Calculations on NdTiGe in P4/nmm with r²SCAN yield an E_form of -0.75 eV/atom.
With r²SCAN, we obtain for Mo2NiPt in Pmmn an unscreened free-carrier plasma energy ħω_p of 4.80 eV, a smallest principal Drude plasma energy ħω_p of 3.34 eV, a lowest plasmon energy ħω_pl of 13.26 eV, a solar absorptivity of the opaque material of 36 %, a VLT (10 nm film) of 12 % and a spectral extent of optical hyperbolicity of 0.00 eV.
Calculations on BaEu2Mn2O7 in Cmcm with r2SCAN+U yield an average Bader charge of Ba of 1.57 e, an average Bader charge of Eu of 1.92 e, an average Bader charge of Mn of 1.85 e and an average Bader charge of O of -1.30 e.
Calculations on BaAs2 in Pc with a photovoltaic cell's simulation (drift-diffusion, with HSE06's gap and AMSET on r2SCAN's bands) yield a photovoltaic efficiency η under lamplight of 0.313 %, a J–V curve fill factor under lamp irradiation of 28 %, a short-circuit current density Jsc normalized to lamp irradiance of 462 mA/W and a Voc (lamp illumination) of 0.02 V.
Calculations on Zn4SeTe2S in Cm (+1.6% [001] uniaxial strain) with SG4 yield a cell volume per atom of 24.3 Å^3/atom.
Calculations on PbNpF6 in Fm-3m with r²SCAN yield a site-resolved magnetic moment (Np) of 2.58 Bohr magnetons.
Calculations on FeCoB2 in P2_1/m with r²SCAN yield an E_form of -0.24 eV/atom.
Calculations on tetragonal Nb5Te4(110)/tetragonal WSi2(101) with r2SCAN+rVV10 yield a work of separation W_sep of 1.16 J m-2, a shortest nearest-neighbor distance across the interface of 2.65 Å and a ΔΦ (Nb5Te4 relative to WSi2) of -1.15 eV.
With r2SCAN with HSE06 band edges, we obtain for interstitial titanium in TiO2-II (remark: further charges may be stable) a ZPL position for hole capture by a center of charge +3 of 3.03 eV, a lattice relaxation energy for hole capture by the +3 charge state of 0.63 eV, an Eem (radiative h⁺ capture, initial charge +3) of 2.39 eV and a PL FWHM (300 K, hole capture, initial charge +3) of 0.55 eV.
With r²SCAN, we obtain for CaGaAl2 in Pnma a stiffness coefficient c11 of 103 GPa, a stiffness coefficient c12 of 24.4 GPa, a stiffness coefficient c13 of 33.4 GPa, a stiffness coefficient c22 of 115 GPa, a stiffness coefficient c23 of 31.6 GPa and a stiffness coefficient c33 of 121 GPa.
Calculations on Y4GePS2 in P2/m with r²SCAN yield a shear modulus G of 58.4 GPa, a Young's modulus of 142 GPa, a Poisson ratio (ν) of 0.22, a ρ of 4.75 g/cm³, a bulk modulus (K) of 84.3 GPa and a universal anisotropy index (5G_V/GR + KV/KR − 6) of 0.41.
Calculations on orthorhombic Sc2S3(001)/cubic ScNiBi(110) with r2SCAN+rVV10 with HSE06 band edges yield a valence-band edge of Sc2S3 above that of ScNiBi of -2.01 eV and a conduction-band edge of Sc2S3 above that of ScNiBi of -0.28 eV.
Calculations on CaRhZn2Ga in Imm2 with r²SCAN yield a stiffness coefficient c44 of 37.8 GPa, a stiffness coefficient c55 of 38.2 GPa and a stiffness coefficient c66 of 37.2 GPa.
With SOGGA, we obtain for HfZrTiN2 in Cm a cell volume per atom of 12.9 Å^3/atom.
Calculations on MnVO4 in C2/m with r2SCAN+U yield a Neel temperature of 46 K, a mean-field estimate of the ordering temperature of 86 K, a paramagnetic Curie–Weiss temperature of 64 K, a magnon bandwidth of 21 meV, a maximum magnon velocity of 2.0 km/s and a lowest magnon velocity of 0.52 km/s.
Calculations on Zr2Fe5B4 in Fmmm with r²SCAN yield a shear modulus G of 84.6 GPa, a Young's modulus of 221 GPa, a Poisson ratio (ν) of 0.30, a ρ of 6.92 g/cm³, a bulk modulus (K) of 183 GPa and a universal anisotropy index (5G_V/GR + KV/KR − 6) of 1.8.
Calculations on La2HfCo9 in R-3m with r²SCAN yield a mean Bader atomic volume of lanthanum of 19.4 Å³, a mean Bader atomic volume of hafnium of 14.5 Å³ and a mean Bader atomic volume of cobalt of 13.8 Å³.
Calculations on Ga5N3P2 in R3m with r²SCAN yield a lattice parameter a of 3.449 Å, a c-axis lattice parameter of 42.75 Å, a ρ of 5.120 g/cm³ and a mean nearest-neighbour (NN) spacing of 2.047 Å.
With r²SCAN, we obtain for Sc3Au4Ga2 in C2/m an unscreened free-carrier plasma energy ħω_p of 4.49 eV, a smallest principal Drude plasma energy ħω_p of 3.57 eV, a lowest plasmon energy ħω_pl of 12.18 eV, a plasmonic quality factor −ε1/ε2 at 633 nm of 0.04, a solar absorptivity of the opaque material of 42 % and a VLT (10 nm film) of 32 %.
Calculations on Ca3MoO6 in P2_1/c with r²SCAN yield an rms vibrational amplitude of O in the a direction at 298 K of 0.093 Å, an rms displacement of O along the b axis at 298 K of 0.089 Å and an O c-axis RMS displacement at 298 K of 0.099 Å.
With PET-OMat-S (machine-learned potential), we obtain for SrCaMnSeO6 in I-4 (remark: not the ground state; doubtful: the cell and its end members may not have kept one structure) an enthalpy of mixing ΔH_mix from the I4/m end members Sr2MnSeO6 and Ca2MnSeO6 of 6.396 meV per atom.
Calculations on Li6CuB4O10 in P-1 with r²SCAN yield a stiffness coefficient c45 of -14.8 GPa, a stiffness coefficient c46 of 2.6 GPa and a stiffness coefficient c56 of -2.6 GPa.
With HSE06, we obtain for Pb2B2S5 in P4_12_12 a calculated energy band gap of 2.39 eV.
With r²SCAN, we obtain for Ba2NpO2(PO4)2 in C2/m a net magnetization of 0.07 μB/atom.
Calculations on Hg2SeTe in I-42m with sX-LDA (remark: doubtful: it includes the strain energy of another functional's geometry) yield an energy measured from that of the P-4m2 ordering with an unlike-pair fraction of 33% of -0.662 meV per atom.
Calculations on B2 IrAl (-0.75% [001] uniaxial strain) with revTPSS yield a cell volume per atom of 13.3 Å^3/atom.
Calculations on TbCoSi in P4/nmm with r²SCAN yield a bulk modulus B of 94 GPa.
Calculations on L21 Co2FeAl (-3.6% [001] uniaxial strain) with LDA yield a cell volume per atom of 10.7 Å^3/atom.
With r2SCAN with spin–orbit coupling, we obtain for holes in Sr2Sb in I4/mmm (remark: The undoped crystal's own electrons and holes change the coefficient by 10 μV/K or more up to 10²⁰ per cm³ at 300 K, up to 10²¹ at 600 K and up to 10²¹ at 900 K, and the second set's often at heavier doping and lower temperature too. Those values, of which some even have their sign reversed, hang on the overlap, and on giving electrons and holes the same relaxation time. r2SCAN can close a real gap) a Seebeck coefficient α for a doping density of 1e+19/cm³ at 300 K of 5 uV/K, a Seebeck coefficient α for a doping density of 1e+20/cm³ at 300 K of 17 uV/K and a Seebeck coefficient α for a doping density of 1e+21/cm³ at 300 K of 9 uV/K.
Calculations on Ag3In8Ga in C2 with r²SCAN yield a spectral width of the hyperbolic region of 0.00 eV, a metric chroma (C*) of 1, a lightness in CIE L*a*b* colour space of 92, an a* value of 0.00, a b* component in CIE L*a*b* color space of 1 and a smallest principal value of ħω_p of 3.80 eV.
With HSE06, we obtain for electrons in Tm2NiAs2 in P63/mmc a Seebeck coefficient α for a doping density of 1e+18/cm³ at 300 K of -12 uV/K, a Seebeck coefficient α for a doping density of 1e+19/cm³ at 300 K of -12 uV/K, a Seebeck coefficient α for a doping density of 1e+20/cm³ at 300 K of -14 uV/K and a Seebeck coefficient α for a doping density of 1e+21/cm³ at 300 K of -20 uV/K.
With r²SCAN, we obtain for CaAgSn2 in Cmcm (remark: elastically unstable) a stiffness coefficient c44 of -7.6 GPa, a stiffness coefficient c55 of 35.8 GPa and a stiffness coefficient c66 of 17.2 GPa.